DFT results

Task: estimate the PBEsol result for Y9Al3SO2 (P-3m1).
Answer: unit cell volume 332.4 Å³ and number of atoms in the cell 15

Q: What does LDA give for HgCdSTe (R3m)?
A: The unit cell volume (hexagonal axes, 24 atoms) is 672.7 Å³.

Q: What does PBEsol give for Ba2ZnH6 (P-3m1)?
A: The unit cell volume (Z = 1) is 114.9 Å³.

Q: What does r²SCAN give for Hf5Sn2 (P-3m1)?
A: The unit cell volume is 451.7 Å³ and the number of formula units Z is 3.